DFT results

AuAsO₄ [C2/c] | r2SCAN meta-GGA | electronic permittivity 3.97 | ionic permittivity 1.97 | refractive index 1.99 | birefringence 0.283 | reflectance below the gap 0.110 | electronic polarisability 10.9 Å³ per formula unit
CeB₂O₄Cl [P1̄] | r2SCAN+U and HSE06 | electronic permittivity 3.19 | ionic permittivity 7.44 | refractive index 1.79 | birefringence 0.050 | reflectance below the gap 0.080 | electronic polarisability 10.8 Å³ per formula unit
Sc₂Cu₂Sr₃O₅S₂ [I4/mmm] | HSE06 hybrid DFT | electronic permittivity 4.73 | refractive index 2.17 | birefringence 0.103 | reflectance below the gap 0.137 | electronic polarisability 28.4 Å³ per formula unit
K3Ce(PO4)2 [P21/m] | HSE06 hybrid DFT | electronic permittivity 2.67 | refractive index 1.64 | birefringence 0.043 | reflectance below the gap 0.058 | electronic polarisability 17.4 Å³ per formula unit
Sr₅As₃H [P6₃/mcm] | r2SCAN and r2SCAN+rVV10 | electronic permittivity 7.79 | ionic permittivity 18.7 | refractive index 2.79 | birefringence 0.098 | reflectance below the gap 0.223 | electronic polarisability 40.3 Å³ per formula unit
BiScCr2O6 [R3] | r2SCAN+U and HSE06 | electronic permittivity 5.43 | ionic permittivity 17.7 | refractive index 2.33 | birefringence 0.035 | reflectance below the gap 0.160 | electronic polarisability 16.0 Å³ per formula unit
KFe(SO₄)₂·H₂O [P2₁/m] | HSE06 hybrid DFT | electronic permittivity 2.67 | refractive index 1.63 | birefringence 0.141 | reflectance below the gap 0.058 | electronic polarisability 15.4 Å³ per formula unit [experiment: refractive index 1.65 (krausite, at 589 nm, single value)]
Ti₂Ca₂O₅Se₂ [C2/m] | HSE06 hybrid DFT | electronic permittivity 4.94 | refractive index 2.22 | birefringence 0.140 | reflectance below the gap 0.144 | electronic polarisability 24.0 Å³ per formula unit
Nb₂O₅ [P2₁/m] | r2SCAN and r2SCAN+rVV10 | electronic permittivity 4.96 | ionic permittivity 15.6 | refractive index 2.23 | birefringence 0.254 | reflectance below the gap 0.145 | electronic polarisability 11.7 Å³ per formula unit [experiment: Nb2O5 (B, C2/c): refractive index 2.64 (at 632.8 nm)]
Ba₂ZnB₂O₆ [R3̄m] | HSE06 hybrid DFT | electronic permittivity 3.34 | refractive index 1.83 | birefringence 0.117 | reflectance below the gap 0.086 | electronic polarisability 14.4 Å³ per formula unit
monoclinic VLaO₃ | PBEsol+U | electronic permittivity 7.00 | ionic permittivity 17.9 | refractive index 2.65 | birefringence 0.299 | reflectance below the gap 0.204 | electronic polarisability 9.48 Å³ per formula unit
K6PbSe4 [P63mc] | r2SCAN meta-GGA | electronic permittivity 3.95